{"compound": "Hf2TiWCrN5", "space_group": "Imm2, orthorhombic", "method": "PBEsol", "computed E_g [eV]": 0.00}
{"compound": "LaTl3O6", "space_group": "P21/m, monoclinic", "method": "r²SCAN", "computed E_g [eV]": 0.57}